Calculations on LiCa2Si2 [C2/m] (compare: mixture) with LDA against the same mixture relaxed again yield an E(compound) − E(competing-phase mixture) in DFT-LDA of 34 meV/atom.